Calculations on MnIn12 (Im-3) (at p = 2 GPa) with LDA (VWN) yield a net magnetization of 0.3 μB per atom.